Within r²SCAN, the YSi/Si(110) interface, with Al segregation is found to have a γ_int of 0.92 J/m².